| Formula | Space group | Functional | Result |
|---|---|---|---|
| orthorhombic scandium technetium carbide Sc5Tc2C7 | No. 65 | isotropic Eliashberg theory in r2SCAN | superconducting critical temperature Tc from the isotropic Eliashberg equations 0.0 K |
| trigonal niobium tungsten titanium oxide NbWTiO9 | No. 156 | PET-OMat-S (machine-learned potential) | lowest optical phonon frequency at Γ (imaginary shown as negative) -54.34 cm^-1 |
| Ca0.5Pb0.5TiO3/NaTa0.25Sb0.75O3 heterojunction, coherently strained to (001)-oriented CaTiO3 | - | a dielectric-dependent hybrid + spin-orbit coupling | valence band offset ΔEv (positive if lower in the second layer) 2.44 eV; calculated band gap Eg of the first layer 2.12 eV; calculated band gap Eg of the second layer 4.85 eV |
| rhombohedral lead plutonium chloride PbPuCl6 | No. 148 | r2SCAN+rVV10 | E_above_hull 39 meV atom⁻¹; cohesive energy 3.69 eV atom⁻¹; density 4.68 g/cm^3; formation enthalpy with spin-orbit coupling -1.833 eV atom⁻¹ |